| formula | space group | functional | elastic Debye temperature [K] |
|---|---|---|---|
| Ga5P3As2 | Imm2 | PET-OMAD-S (machine-learned potential) | 358.2 |
| ordered MgZr0.75Ti0.25O3 | #2 | rigid-ion Morse (force field) | 688.0 |